Calculated properties

Sc2Rh5P2 (P4/mmm), (001) surface, ending in Sc over P and, on the other side, ending in P over 2 Rh by r2SCAN -> mean surface energy 1.39 J/m², mean tensile surface stress averaged over directions 1.2 N/m
Ba₂MnUO₆ (Fm3̄m) by r²SCAN+U -> Curie temperature 46 K, mean field temperature 56 K, Curie Weiss temperature 56 K, magnon bandwidth 11 meV [lab value: Curie temperature = 55 K, Curie-Weiss temperature = -5 K ((NH4)3FeF6 type, fit from 77 to 1200 K, magnetic susceptibility)]
U₂O₂Te (I4/mmm), (101) surface, terminated by U over O by r2SCAN -> outer atoms move out from slab middle (U) -0.27 Å
Ce₃Sn (Pm3̄m) by r2SCAN -> states at the Fermi level per eV per atom of its element (Ce 5d) 0.70, states at the Fermi level per eV per atom of its element (Ce 4f) 1.11, states at the Fermi level per eV per atom of its element (Sn 5s) 0.007, states at the Fermi level per eV per atom of its element (Sn 5p) 0.11
Ca₃Ag₃Au (R3̄) by r2SCAN -> mean Bader charge (Ca) 1.38 e, mean Bader charge (Ag) -0.97 e, mean Bader charge (Au) -1.24 e
Ag₂CdSiSeS₃ (Pc) by r²SCAN+rVV10 -> density 4.85 g/cm³, energy above competing phases 12 meV/atom, cohesive energy 3.58 eV/atom
rock-salt YAs (Fm-3m), (100) surface, ending in YAs over YAs by r2SCAN -> surface energy 0.7 J/m2
CoTi₃Sn₂(PO₄)₆ (P1) by r²SCAN+U and HSE06 -> strongest infrared line 980 cm-1, strongest infrared line's intensity 3344 km/mol, total infrared intensity 48601 km/mol, highest polar longitudinal frequency 1259 cm-1
AgCo(SeO₃)₂ (Pna2₁) by r²SCAN+U -> volume 13 Å³/atom
high-temperature clinoenstatite (MgSiO3) (C2/c), O vacancy, site 8f at 0.12 0.25 0.16 by r²SCAN with HSE06 band edges (remark: further charges may be stable) -> emission width at 300 K (electron capture at charge +1) 0.84 eV
Dy(SeO₃)Cl (Pnma) by HSE06 (remark: 4f levels left out) -> calculated least direct gap 6.11 eV
SbAs3Se6 (P21/m) by HSE06 -> calculated band gap 0.9 eV